Simulation summary

Within r2SCAN with the coupling to phonons, Y7In2CN4 (P-3m1, trigonal) (spin-orbit: if heavy) is found to have a Sommerfeld coefficient γ (r2SCAN, SOC-corrected where applicable) of 7.51 mJ/(mol K²).
Within Eliashberg theory (on r2SCAN's linear response, with PBEsol's spin-orbit correction), Hf3NbAl2C2 (P3m1, trigonal) is found to have a Sommerfeld coefficient γ (r2SCAN, SOC-corrected where applicable) of 7.20 mJ/(mol K²), an anisotropic Migdal–Eliashberg critical temperature T_c (r²SCAN, SOC-corrected where applicable) of 0.0 K, an electron-phonon coupling strength of 0.26, a r2SCAN-based isotropic Migdal–Eliashberg critical temperature corrected for spin-orbit interaction where applicable of 0.0 K, a λ⟨ω²⟩ (r2SCAN, with any SOC correction) of 281 meV² and an ω_log of 23.6 meV.
Within Eliashberg theory (on r2SCAN's linear response, with PBEsol's spin-orbit correction), La4GeSbTe2 (P2/m, monoclinic) is found to have a Sommerfeld coefficient γ (r2SCAN, SOC-corrected where applicable) of 6.81 mJ/(mol K²), an anisotropic Migdal–Eliashberg critical temperature T_c (r²SCAN, SOC-corrected where applicable) of 0.0 K, an electron-phonon coupling strength of 0.19, a superconducting transition temperature from isotropic Eliashberg theory of 0.0 K, a λ⟨ω²⟩ (r2SCAN, with any SOC correction) of 38 meV² and a logarithmic average phonon frequency ω_log in r2SCAN, including any spin-orbit correction of 12.9 meV.
Within r2SCAN with the coupling to phonons, V8N (P4_2/mnm, tetragonal) is found to have a Sommerfeld coefficient γ (r2SCAN, SOC-corrected where applicable) of 33.47 mJ/(mol K²).
NdNiSi2 (Cmcm, orthorhombic) was studied in r2SCAN with the coupling to phonons, where its Sommerfeld coefficient γ (r2SCAN, SOC-corrected where applicable) equals 5.31 mJ/(mol K²).
B2 ScRu (Pm-3m, cubic) was studied in r2SCAN with the coupling to phonons, where its Sommerfeld coefficient γ (r2SCAN, SOC-corrected where applicable) equals 4.58 mJ/(mol K²).